With rev-vdW-DF2, we obtain for a two-dimensional (2D) nanosheet of GaAgP₂Se₆ in P3̄1c (layer count 2) a cleavage energy of 0.3 J/m².